DFT results

Within DFT-r2SCAN, SrNiBN (P4/nmm, no. 129) is found to have a total spin moment per formula unit of 0.00 μB.